DFT results

NdRh3Sb2 (C2/m) | r2SCAN | shear modulus μ: 56 GPa | elastic modulus: 148 GPa